## Cs2MgNiCl6 (P-3m1)
r2SCAN+rVV10 results
conventional cell volume (Z = 1): 264.8 Å³

## Gd3ReO7 (Cmcm)
DFT (r2SCAN) results
conventional cell volume: 581.7 Å³
number of atoms in the cell: 44

## ZnSbAs (P3m1)
DFT-PBEsol results
conventional cell volume: 63.10 Å³
number of atoms in the cell: 3

## Mn2(NH3)S2 (P21/m)
r2SCAN+rVV10 results
conventional cell volume: 224.8 Å³
number of atoms in the cell: 16

## Y2CuAgSe4 (Pm)
DFT (r2SCAN) results
conventional cell volume: 197.2 Å³
number of formula units Z: 1

## Ta2NiPd6 (Fmmm)
DFT (r2SCAN) results
conventional cell volume: 541.8 Å³
number of formula units Z: 4

## CaVAsO6 (Cm)
DFT (r2SCAN) results
conventional cell volume (Z = 2): 257.1 Å³
volume per atom: 14.28 Å³

## LaCuSe2 (P63/mmc)
AM05 results
conventional cell volume (8 atoms): 263.4 Å³

## Zr2N2Te (P-3m1)
hybrid DFT (HSE06) results
conventional cell volume: 82.64 Å³
number of formula units Z: 1

## CuPd2Ir3O6 (P-3m1)
DFT (r2SCAN) results
conventional cell volume: 149.6 Å³
number of formula units Z: 1
volume per atom: 12.47 Å³

## Cu2PbSTeSe (P21)
DFT (LDA) results
conventional cell volume: 284.7 Å³
number of formula units Z: 2

## SrGaSiH (P3m1)
DFT-PBEsol results
conventional cell volume (4 atoms): 72.17 Å³

## SrBi2O6 (P-31m)
PBEsol+D3(BJ) results
conventional cell volume: 144.1 Å³
number of formula units Z: 1

## Nb3SeI6Cl (P3m1)
r2SCAN+rVV10 results
conventional cell volume (11 atoms): 333.5 Å³
volume per atom: 30.32 Å³

## In3PAsSb (Imm2)
MACE-MPA-0 (machine-learned potential) results
conventional cell volume (12 atoms): 367.7 Å³

## beta-GaSe (P63/mmc)
DFT (LDA) results
conventional cell volume: 189.0 Å³
number of atoms in the cell: 8
volume per atom: 23.62 Å³

## La2IrPd (Amm2)
r2SCAN+D3(BJ) results
conventional cell volume (8 atoms): 192.8 Å³
volume per atom: 24.10 Å³

## SbGaO2S (P4mm)
PBEsol+D3(BJ) results
conventional cell volume (5 atoms): 75.86 Å³

## Sr2Pt3AuGa4 (P-4m2)
DFT (r2SCAN) results
conventional cell volume: 202.1 Å³
number of formula units Z: 1

## Ca2Fe2TaN5 (P21)
hybrid DFT (HSE06) results
conventional cell volume: 283.0 Å³
number of formula units Z: 2
volume per atom: 14.15 Å³

## SnSi2 (I4/mmm)
PET-OMat-S (machine-learned potential) results
conventional cell volume: 118.7 Å³
number of formula units Z: 2

## CsBaF3 (R3c)
DFT-PBEsol results
conventional cell volume (hexagonal axes): 729.6 Å³
number of atoms in the cell: 30

## ScVSi (P4/nmm)
DFT-PBE results
conventional cell volume (6 atoms): 99.96 Å³

## NaInSb3As (Pnma)
DFT (r2SCAN) results
conventional cell volume (Z = 4): 742.3 Å³
volume per atom: 30.93 Å³

## Hf3VO8 (Immm)
DFT-PBEsol results
conventional cell volume (Z = 2): 280.6 Å³

## TiNbO4 (Cmmm)
SevenNet-0 (machine-learned potential) results
conventional cell volume (Z = 2): 137.8 Å³

## InGa3BNP4 (Cm)
DFT-PBEsol results
conventional cell volume: 343.8 Å³
number of formula units Z: 2

## alpha-Sb2Te3
vdW-DF3-opt2 results
conventional cell volume (hexagonal axes): 488.0 Å³
number of formula units Z: 3
volume per atom: 32.53 Å³

## AgH4WNO4 (I-4)
rev-vdW-DF2 results
conventional cell volume (22 atoms): 293.7 Å³

## In2Ga3P4Sb (R3m)
DFT (LDA) results
conventional cell volume (hexagonal axes, 30 atoms): 701.1 Å³

## monoclinic MoTe2
PBE+D3(BJ) results
conventional cell volume: 291.0 Å³
number of atoms in the cell: 12
volume per atom: 24.25 Å³

## Li2CaZnSb2 (P-4m2)
PET-OMat-S (machine-learned potential) results
conventional cell volume (6 atoms): 157.0 Å³